Calculated properties

crystal & symmetry & theory & result \\
\hline
tetragonal Tl3Ni12Dy & P4/mmm & DFT (PBE) & unit cell volume 218.9 Å³; number of atoms in the cell 16; volume per atom 13.68 Å³ \\
orthorhombic CuHf2Si4 & Cmcm & DFT (PBEsol) & volume of the unit cell (28 atoms) 426.9 Å³ \\
rhombohedral MoVNbHfO6 & R3 & DFT (r2SCAN) & unit-cell volume (hexagonal axes) 348.8 Å³; number of formula units Z 3 \\
triclinic SnSbSF3 & P1 & DFT (r2SCAN) & volume of the conventional unit cell (Z = 1) 125.1 Å³; volume per atom 20.85 Å³ \\
monoclinic BiSrBS4 & C2/m & r2SCAN+rVV10 & unit-cell volume 645.7 Å³; number of atoms in the cell 28; volume per atom 23.06 Å³ \\
La2Ni8AlGa & P-6m2 & PET-OMat-S (machine-learned potential) & unit cell volume 179.4 Å³; number of atoms in the cell 12; volume per atom 14.95 Å³ \\
rhombohedral Sn2S3Te & R-3m & PET-OMAD-S+D3(BJ) (machine-learned potential) & volume of the conventional unit cell (hexagonal axes) 853.1 Å³; number of formula units Z 6 \\
orthorhombic PtTiSi & Pnma & DFT (PBE) & unit cell volume 179.9 Å³; number of atoms in the cell 12; volume per atom 14.99 Å³ \\
monoclinic PtHfSe4 & C2/m & DFT (LDA) & unit cell volume (12 atoms) 263.6 Å³ \\
monoclinic Sn5S2SeTe2 & C2/m & DFT (r2SCAN) & volume of the conventional unit cell 561.2 Å³; number of formula units Z 2; volume per atom 28.06 Å³ \\
tetragonal SnCaTe2 & P4/mmm & MS2 & unit-cell volume (4 atoms) 127.0 Å³ \\
rhombohedral InSr2KBr6 & R3 & MACE-MPA-0 (machine-learned potential) & cell volume (hexagonal axes) 1207 Å³; number of formula units Z 3 \\